First-principles data

fluorite-type SnO2 (Fm-3m); PBE; density of states within about 0.2 eV of the Fermi energy: 0.010 states/eV per atom; E − E_rutile: 258.5 meV per atom
InTa₂Se₄ (Imm2); r2SCAN; average volume per atom: 25 A^3/atom
C (Fmmm), sheet, 1 layer; rVV10; cleaving energy: 0.4 J/m2
rock salt NbC (Fm3̄m), (111) in-plane biaxial strain of +1.6%; MEAM (force field) (remark: without LO-TO splitting); highest-frequency Γ mode without LO–TO splitting: 540 1/cm; vs measured: unstrained NbC (Fm-3m): zone-centre TO phonon = 17 THz (zone-centre optical mode, TO and LO not distinguished)